DFT results

compound, space group, case, method, remark, result, experiment
TiPt2Zn3, C2/m, -, r2SCAN, -, reflectance (λ = 450 nm) 53 %; reflectance (λ = 550 nm) 56 %; reflectance (λ = 633 nm) 54 %; reflectance (λ = 650 nm) 54 %, -
Br6 Cs2 Li1 Sc1, "R-3m, rhombohedral", -, r2SCAN+rVV10 shifted to the HSE06 gap, -, ordinary refractive index at 589 nm 1.88; refractive index at 589 nm for light polarized along c 1.89, -
Co1 Sn4 Y2, "Amm2, orthorhombic", -, r2SCAN, -, G 35.4 GPa; elastic modulus 91.1 GPa; lateral contraction ratio ν 0.29; calculated density 7.12 g cm⁻³; B 70.1 GPa; universal anisotropy index (5G_V/GR + KV/KR − 6) 0.29, -
In2GaAlP4, Cm, -1.2% biaxial strain in the (100) plane, PBEsol, -, energy relative to the unstrained structure 3.279 meV/atom; half-trace of the in-plane stress tensor (compression negative) -1.953 GPa, -
F8 Fr4 Rb3, "C2/m, monoclinic", -, r2SCAN, -, N(EF) with SOC 0.52 per eV per atom, -
Fe4 In1 Ir2 Si1, "P-4m2, tetragonal", -, r2SCAN, -, reflectance (λ = 450 nm) 47 %; reflectance (λ = 550 nm) 55 %; reflectance (λ = 633 nm) 59 %; reflectance (λ = 650 nm) 58 %, -
Ca3 Ga1 Na3 P4, "P63mc, hexagonal", -, r2SCAN, -, "single-axis rms displacement u_rms (Na, 0 K) 0.074 angstrom; single-axis rms displacement u_rms (Ca, 0 K) 0.055 angstrom; single-axis rms displacement u_rms (Ga, 0 K) 0.043 angstrom; single-axis rms displacement u_rms (P, 0 K) 0.054 angstrom", -
Mn4 Pd15 Sc1, "P4/mmm, tetragonal", -, r2SCAN, -, average Sc Bader charge 1.67 e; average Mn Bader charge 0.97 e; average Pd Bader charge -0.37 e, -
trinickel phosphide, "Cmcm, orthorhombic", -, r2SCAN, -, rms displacement of Ni along the a axis at 298 K 0.074 angstrom; square root of the b-axis mean-square displacement of Ni at 298 K 0.069 angstrom; √⟨u_c²⟩ of Ni at 298 K 0.074 angstrom; rms displacement of P along the a axis at 298 K 0.061 angstrom; square root of the b-axis mean-square displacement of P at 298 K 0.076 angstrom; √⟨u_c²⟩ of P at 298 K 0.062 angstrom, -
Cl5 Co1 K3, "I4/mcm, tetragonal", -, r2SCAN+U+rVV10, -, average volume per atom 26.6 Å³ per atom, -
Ca5 Ga2 Sb6, "Pbam, orthorhombic", -, r2SCAN+rVV10, -, elastic modulus c44 25.8 GPa; elastic modulus c55 20.5 GPa; elastic modulus c66 31.0 GPa, -
InGaS2Se, Cmc21, "sheet, 2 layers", HSEsol, -, calculated bandgap energy 2.63 eV, -
Ga1 Mn2 Si1 Th1, "I4mm, tetragonal", -, r2SCAN, -, calculated density 7.91 g cm⁻³; energy above the convex hull of competing phases 22 meV/atom; crystal binding energy relative to isolated atoms 4.51 eV atom⁻¹; DOS at EF 0.51 per eV per atom, -
C7H11N3O4, "P21, monoclinic", -, r2SCAN+rVV10, -, electron band mass 14.00 m_0, -
O33 Ta12 W1, "C2, monoclinic", hole transport, r2SCAN + SOC, "The holes are so heavy that they may hop rather than move in bands, which the calculation assumes", Seebeck coefficient α for a doping density of 1e+18/cm³ at 600 K 724 μV K⁻¹; Seebeck coefficient α for a doping density of 1e+19/cm³ at 600 K 526 μV K⁻¹; Seebeck coefficient α for a doping density of 1e+20/cm³ at 600 K 325 μV K⁻¹; Seebeck coefficient α for a doping density of 1e+21/cm³ at 600 K 94 μV K⁻¹, -
C26H6F10N2, "P-1, triclinic", -, HSE06, -, calculated bandgap energy 3.48 eV, -
La1 Mn2 O12 Sr3 Ti2, "P1, triclinic", -, r2SCAN+U shifted to the HSE06 gap, -, calculated E_onset − Eg 0.01 eV; energy at which direct absorption first reaches 10 per micrometre 2.28 eV; α at 589 nm (direct transitions only) 0.00 per μm; η_max of an ideal 0.5 μm thick solar cell (direct transitions only) 16.3 %, -
PbFCl-type gadolinium oxide chloride, -, -, DD-RSH-CAM, -, calculated bandgap energy 3.12 eV, -
Cu2GeS3, Imm2, -, r2SCAN, -, mean linear thermal expansivity at 1000 K 13.3 10⁻⁶/K, -
keatite (silicon(IV) oxide), -, "neutral O vacancy (V_{O}) (site 1 of 3), 36-site supercell", HSE06, -, calculated largest energy gap near the Fermi level 6.894 eV; calculated energy separation between the highest filled and lowest empty states 6.894 eV, "undoped SiO2 (amorphous, fused silica): band gap = 9.0 eV (298 K)"
NaAuThSe3, Cmcm, -, r2SCAN+rVV10 shifted to the HSE06 gap, -, calculated E_onset − Eg 0.15 eV; energy at which direct absorption first reaches 10 per micrometre 2.99 eV; α at 589 nm (direct transitions only) 0.00 per μm; η_max of an ideal 0.5 μm thick solar cell (direct transitions only) 16.9 %, -
B2 F2 O3 Pb1, "P31m, trigonal", -, r2SCAN, -, zz component of the O electric-field-gradient tensor in its principal axis system 8.68 ×10²¹ V/m²; oxygen electric field gradient (EFG) asymmetry parameter 0.99; O quadrupolar coupling constant CQ (absolute value) 5.37 MHz; highest-frequency O NQR line 1.42 MHz; zz component of the F electric-field-gradient tensor in its principal axis system 14.0 ×10²¹ V/m²; fluorine electric field gradient (EFG) asymmetry parameter 0.00, -
Cl2 Co2 O3 Te1, "P21/m, monoclinic", -, r2SCAN+U+rVV10, -, asymptotic Curie temperature -57 K, -
Ga2 La1 Ni2, "I4/mmm, tetragonal", -, r2SCAN, -, La 5d partial density of states at the Fermi level per eV per La atom 0.81; La 4f partial density of states at the Fermi level per eV per La atom 0.11; Ni 3d partial density of states at the Fermi level per eV per Ni atom 0.64; Ga 4s partial density of states at the Fermi level per eV per Ga atom 0.052; Ga 4p partial density of states at the Fermi level per eV per Ga atom 0.60, -
gallium(III) arsenate, "I-4, tetragonal", cell parameters taken from AlAsO4, r2SCAN, -, "calculated direct gap Eg,dir 4.622 eV", -
rock-salt titanium(IV) carbide, "Fm-3m, cubic", -, r2SCAN, -, Allen–Dynes logarithmic average frequency 49.7 meV; twice the first moment of the Eliashberg function α²F(ω) in r2SCAN 688 meV², -
La3 Ni2 Si4 Zn2, "Immm, orthorhombic", -, r2SCAN, -, average La Bader charge 1.46 e; average Ni Bader charge -0.52 e; average Zn Bader charge -0.40 e; average Si Bader charge -0.63 e, -
Br2 Ca2 O5 Ti2, "I4/mmm, tetragonal", -, r2SCAN+rVV10 shifted to the HSE06 gap, -, energy at which direct absorption first reaches 1 per micrometre 3.97 eV; calculated E_onset − Eg 0.28 eV; energy at which direct absorption first reaches 10 per micrometre 4.49 eV; α at 589 nm (direct transitions only) 0.00 per μm; η_max of an ideal 0.5 μm thick solar cell (direct transitions only) 0.2 %, -
blossite (copper divanadate), -, -, "Meep, on r2SCAN+U with the gap of HSE06", -, WGP extinction ratio at 365 nm 1.5 dB; transmission of the wire grid at 365 nm 94 %, -
Ca1 Cs4 F12 Mg3, "R-3m, rhombohedral", hole transport, r2SCAN + SOC, "The holes are so heavy that they may hop rather than move in bands, which the calculation assumes", Seebeck coefficient α for a doping density of 1e+18/cm³ at room temperature 812 μV K⁻¹; Seebeck coefficient α for a doping density of 1e+19/cm³ at room temperature 614 μV K⁻¹; Seebeck coefficient α for a doping density of 1e+20/cm³ at room temperature 415 μV K⁻¹; Seebeck coefficient α for a doping density of 1e+21/cm³ at room temperature 215 μV K⁻¹, -
Ba2 Cu1 Pd1, "R3m, rhombohedral", -, r2SCAN+rVV10, -, real part of the dielectric constant at a wavelength of 633 nm -0.92; Im(ε) at 633 nm 9.7, -
R-3m MoB2(01-12) on P-3m1 Rb2PtC2(10-10), -, -, r2SCAN+rVV10, -, minimum distance across the interface d_min 2.32 angstrom; interface dipole (ID) 3.57 eV, -